Computed values

Formula, Symmetry, Case, Theory, Remark, Result
AuPS2, Pm, "(100) in-plane biaxial strain of +2%, no out-of-plane cell relaxation", r2SCAN+D3(BJ), -, lowest optical phonon at the zone centre (negative if imaginary) 105.0 cm⁻¹
Ti2VSi3, Amm2, -, GGA-PBEsol, -, lowest optical phonon at the zone centre (negative if imaginary) 151.5 cm⁻¹
ordered SnSi1.5Ge0.5C2, P3m1, -, r²SCAN, -, lowest optical phonon at the zone centre (negative if imaginary) 72.85 cm⁻¹
Zr2GaSb3, P-4m2, -, PET-MAD-S 1.6 (machine-learned potential), -, lowest optical phonon at the zone centre (negative if imaginary) 75.99 cm⁻¹
FrRhF6, R-3, -, GGA-PBEsol, -, lowest optical phonon at the zone centre (negative if imaginary) 42.94 cm⁻¹
ordered Sc0.25In0.25Al0.5N, C2/m, P = 2 GPa, GGA-PBEsol, -, lowest optical phonon at the zone centre (negative if imaginary) 165.8 cm⁻¹; mean lattice thermal conductivity at 300 K 13.32 W/(m K); mean lattice thermal conductivity at 300 K with a single isotope of each element 13.33 W/(m K)
In6PAs5, P3m1, -, r²SCAN, -, lowest optical phonon at the zone centre (negative if imaginary) 29.01 cm⁻¹; mean lattice thermal conductivity at 300 K 23.80 W/(m K); lattice thermal conductivity across the c axis at 300 K 25.41 W/(m K); mean lattice thermal conductivity at 300 K with a single isotope of each element 23.84 W/(m K)
Fr2CuAgTiS4, C222, +2% uniaxial strain along [010], r²SCAN, -, lowest optical phonon at the zone centre (negative if imaginary) 18.54 cm⁻¹; mean electronic relative permittivity 4.834; long-wavelength refractive index (mean over directions) 2.199
Mn2AlSi, P4/mmm, -, HSE, "doubtful: the cells may be in different spin or electronic states, so their differences needn't come from the stated change", lowest optical phonon at the zone centre (negative if imaginary) 215.2 cm⁻¹
stannite-type Cu2CdGeTe4, -, -, DFT-LDA, -, lowest optical phonon at the zone centre (negative if imaginary) 44.69 cm⁻¹
LaH2Br, R-3m, P = 4.5 GPa, HSE06+D3, -, lowest optical phonon at the zone centre (negative if imaginary) 49.29 cm⁻¹
ordered GaP0.8Sb0.2, Imm2, +1% (100) biaxial strain, GGA-PBEsol, -, lowest optical phonon at the zone centre (negative if imaginary) 55.23 cm⁻¹
TiPd2, I4/mmm, +1% uniaxial strain along [100], GGA-PBEsol, -, lowest optical phonon at the zone centre (negative if imaginary) 140.7 cm⁻¹
MoSiGe, P3212, -, GGA-PBEsol, -, lowest optical phonon at the zone centre (negative if imaginary) 149.9 cm⁻¹
Co2Ni4In2BC, I4/mmm, -, GGA-PBEsol, -, lowest optical phonon at the zone centre (negative if imaginary) 73.47 cm⁻¹
Cu2AgSn2, P-3m1, -, PET-OMAD-S (machine-learned potential), -, lowest optical phonon at the zone centre (negative if imaginary) 62.09 cm⁻¹